Simulation summary

r2SCAN+D4 run on PoSb2Se2 (space group #166) finished: unit-cell volume (hexagonal axes) = 448.8 Å³, number of atoms in the cell = 15
r2SCAN run on Ge7Hf24O64Pb (space group #111) finished: unit cell volume = 1047 Å³, number of atoms in the cell = 96, volume per atom = 10.91 Å³
SevenNet-l3i5+D3(BJ) (machine-learned potential) run on C20H14N2O2 (space group #2) finished: unit cell volume (Z = 2) = 673.4 Å³
PBEsol run on CeIrGa3 intermetallic (space group #42) finished: unit cell volume = 371.2 Å³, number of formula units Z = 4
PET-MAD-S 1.6 (machine-learned potential) run on Hf4NbC3N2 (space group Imm2) finished: unit-cell volume (Z = 2) = 238.6 Å³, volume per atom = 11.93 Å³
r2SCAN run on Ca2Ir2Be (space group C2/c) finished: unit cell volume (20 atoms) = 382.4 Å³, volume per atom = 19.12 Å³
r2SCAN run on WMoO6 (tungsten molybdenum oxide) (space group #123) finished: cell volume = 109.8 Å³, number of formula units Z = 1
r2SCAN run on BaSnO2 (barium tin oxide) (space group #59) finished: unit cell volume = 195.2 Å³, number of atoms in the cell = 8, volume per atom = 24.40 Å³